First-principles data

Compound  Space group  Theory  Result
PbSbO2Br  Cmcm  r2SCAN shifted to the HSE06 gap  static index of refraction (electronic only) 2.33; ε_inf 5.42; real part of the complex refractive index at 589 nm 2.44; zero-frequency electronic birefringence Δn(0) 0.132; birefringence (λ = 589 nm) 0.138; V-number 16
K3LaAc2S6  C2/m  r2SCAN+rVV10 shifted to the HSE06 gap  static index of refraction (electronic only) 2.09; ε_inf 4.38; real part of the complex refractive index at 589 nm 2.18; zero-frequency electronic birefringence Δn(0) 0.102; birefringence (λ = 589 nm) 0.124; V-number 16
K4Sc3RuO8  R-3m  r2SCAN shifted to the HSE06 gap  static index of refraction (electronic only) 1.94; ε_inf 3.77; real part of the complex refractive index at 589 nm 1.99; zero-frequency electronic birefringence Δn(0) 0.135; birefringence (λ = 589 nm) 0.167; threshold energy for direct absorption of 1 per micrometer 2.36 eV
triclinic rubidium tetraborate  P-1  r2SCAN shifted to the HSE06 gap  static index of refraction (electronic only) 1.56; ε_inf 2.44; real part of the complex refractive index at 589 nm 1.57; zero-frequency electronic birefringence Δn(0) 0.021; birefringence (λ = 589 nm) 0.022; V-number 83
rhombohedral BeZnS2  R3m  r2SCAN shifted to the HSE06 gap  static index of refraction (electronic only) 2.26; ε_inf 5.09; real part of the complex refractive index at 589 nm 2.32; zero-frequency electronic birefringence Δn(0) 0.032; birefringence (λ = 589 nm) 0.036; V-number 27
monoclinic NbCo3O8  Cc  r2SCAN+U shifted to the HSE06 gap  static index of refraction (electronic only) 2.70; ε_inf 7.28; real part of the complex refractive index at 589 nm 3.09; zero-frequency electronic birefringence Δn(0) 0.255; birefringence (λ = 589 nm) 0.430; threshold energy for direct absorption of 1 per micrometer 2.28 eV
monoclinic NbTeBr3  P2/c  r2SCAN+rVV10 shifted to the HSE06 gap  static index of refraction (electronic only) 2.60; ε_inf 6.75; real part of the complex refractive index at 589 nm 2.87; zero-frequency electronic birefringence Δn(0) 0.253; birefringence (λ = 589 nm) 0.447; threshold energy for direct absorption of 1 per micrometer 1.78 eV
Y2MnS4  Fd-3m  r2SCAN shifted to the HSE06 gap  static index of refraction (electronic only) 2.33; ε_inf 5.41; real part of the complex refractive index at 589 nm 2.46; threshold energy for direct absorption of 1 per micrometer 2.96 eV; calculated energy difference ΔE (absorption onset minus band gap) 0.43 eV; threshold energy for direct absorption of 10 per micrometer 3.74 eV